## monoclinic Ni3P2Sc in C2/m, monoclinic
DFT-r2SCAN results
states at the Fermi level: 0.49 per eV per atom

## NaIrIn3 in Cmmm
DFT-r2SCAN results
resistivity times mean free path along worst axis: 29.2 ×10⁻¹⁶ Ω m²

## Ta4C2AsP in P-6m2
DFT-r2SCAN results
mean Bader charge (Ta): 1.64 e
mean Bader charge (C): -2.00 e
mean Bader charge (As): -1.20 e
mean Bader charge (P): -1.37 e

## tetragonal Co2EuGe2 in I4/mmm, tetragonal
HSEsol results
calculated band gap: 0.00 eV